DFT results

r2SCAN gives monoclinic La₂Ag₃Sn₂ (C2/m) a La 5d orbital occupancy per atom of 2.2, an E_F-referenced center of mass of the occupied La 5d partial DOS of -2.02 eV, a La 4f orbital occupancy per atom of 0.1, an E_F-referenced center of mass of the occupied La 4f partial DOS of -1.55 eV, an Ag 4d orbital occupancy per atom of 9.8 and an E_F-referenced center of mass of the occupied Ag 4d partial DOS of -4.95 eV.